Computed values

- TiZr2Pt (Ama2, No. 40): DFT (PBEsol) density of states N(E) averaged over approximately E_F ± 0.2 eV 1.157 states/eV per atom, arithmetic mean of the Voigt and Reuss shear moduli 49.27 GPa, Hill-averaged Young's modulus 133.2 GPa, ν (Hill average) 0.352, v_L (polycrystal) 4.716 km/s, aggregate shear-wave velocity V_S 2.253 km/s
- In7GaSe4S4 (P1), neutral In vacancy (site 3 of 7), 32-atom cell, from the pure elements: OFR2 (remark: doubtful: it includes the strain energy of another functional's geometry) defect formation enthalpy ΔH_f 2.67 eV
- Zr5Ge3N (P63/mcm, No. 193), Hf_Zr (8-fold site), 5% Hf: r2SCAN meta-GGA unit-cell parameter a 7.989 Å, cell length c 5.658 Å, average of the 8 shortest interatomic distances from the doping site 2.807 Å, volumetric strain based on volume per atom -0.197 %
- MgF2(110)–Sr(001) interface: r²SCAN+rVV10 (remark: this method failed its lab check) work of separation (WoS) 0.64 J m⁻², work of adhesion (limited to the metal's work of cohesion) 0.64 J m⁻², wetting angle 58 degrees
- YPdSn2 (P4/nmm, No. 129): r2SCAN meta-GGA closest Pd–Sn contact distance 2.73 Å, Sn–Sn nearest-neighbor distance 3.13 Å, closest Y–Pd contact distance 3.14 Å
- KHoMo2O8 (Pbcn): r2SCAN meta-GGA K_0 37 GPa
- Tl2SnGeCl6 (Cm, No. 8): r²SCAN+rVV10 calculated minimum vertical gap between the valence and conduction bands 3.18 eV, calculated E_g^SOC 3.00 eV
- Li4HgGe2O7 (Cc): r2SCAN meta-GGA K_0 74 GPa
- YMgAu2(111) surface (Fm-3m, No. 225), Mg termination above Au and, on the other side, Au termination above Y: r2SCAN meta-GGA average surface energy 1.10 J m⁻², mean tensile surface stress averaged over in-plane directions 0.4 N/m
- WSiO5 (C2/c, No. 15), free holes: HSE06+SOC Seebeck coefficient α for a doping density of 1e+18/cm³ at 300 K 713 μV/K, Seebeck coefficient α for a doping density of 1e+19/cm³ at 300 K 515 μV/K, Seebeck coefficient α for a doping density of 1e+20/cm³ at 300 K 318 μV/K, Seebeck coefficient α for a doping density of 1e+21/cm³ at 300 K 135 μV/K
- CaCuAl (P-62m, No. 189): r2SCAN meta-GGA wavelength of the dip in reflectivity 420 nm, dip reflectivity R_dip 44 %
- SrPdAuGa2 (P4/nmm, No. 129): r2SCAN meta-GGA ε_1 at 633 nm -16, absorptive part ε_2 of the complex permittivity for 633 nm light 16
- Rb2Y2USe6 (C2/m, No. 12): r²SCAN+rVV10 heat of formation -1.89 eV per atom
- non-crystalline Al0.63P0.3Si0.07O1.83: r²SCAN+rVV10 (remark: a learned potential made the glass) electronic contribution to the dielectric constant 2.55, zero-frequency dielectric constant 6.31
- skutterudite cobalt triarsenide, S_As, in the growth that favours it most: r²SCAN with HSE06 band edges (remark: further charges may be stable) charge-state +1 formation energy (E_F at the VB maximum) 0.68 eV, charge-state 0 formation energy (E_F at the VB maximum) 1.27 eV
- CsNaS (P4/nmm), holes: HSE06+SOC Seebeck coefficient α for a doping density of 1e+18/cm³ at 300 K 567 μV/K, Seebeck coefficient α for a doping density of 1e+19/cm³ at 300 K 371 μV/K, Seebeck coefficient α for a doping density of 1e+20/cm³ at 300 K 198 μV/K, Seebeck coefficient α for a doping density of 1e+21/cm³ at 300 K 99 μV/K